crystal, space group, functional, result
MgScPt2Ga2, P-3m1, r2SCAN-L, volume of the conventional unit cell 100.8 Å³; number of atoms in the cell 6; volume per atom 16.79 Å³
Mo3Si5C8, P3m1, PET-MAD-S 1.6 (machine-learned potential), volume of the conventional unit cell (Z = 1) 179.9 Å³
ScRh3B2, P6/mmm, SOGGA, volume of the conventional unit cell (Z = 1) 73.71 Å³
distrontium cuprate, Immm, vdW-DF-cx, volume of the conventional unit cell (12 atoms) 171.7 Å³; volume per atom 14.31 Å³